r2SCAN run on NpNi2 (Fd-3m, #227) finished: DOS(E_F) = 0.49 per eV per atom
r²SCAN+U+rVV10 run on NaPbCu2Cl6 (P1) finished: DOS(E_F) = 0.13 per eV per atom
r2SCAN run on Ca3Ge5 (P-62m, #189) finished: DOS(E_F) = 0.36 per eV per atom
r2SCAN run on ZnCrSnSe4 (Imma, #74) finished: DOS(E_F) = 0.38 per eV per atom
r2SCAN run on Ca6Ag16N (Im-3m, #229) finished: DOS(E_F) = 0.30 per eV per atom
r2SCAN run on CaPd4Au8 (I4/mmm) finished: DOS(E_F) = 0.34 per eV per atom
r2SCAN run on LaPd4Al6 (P-6m2, #187) finished: DOS(E_F) = 0.38 per eV per atom
r2SCAN run on Pd4Au2Zn3 (C2/m) finished: DOS(E_F) = 0.32 per eV per atom